DFT results

- CuLiRhSb (F-43m, no. 216): r²SCAN+rVV10 magnetic moment per formula unit 0.00 μB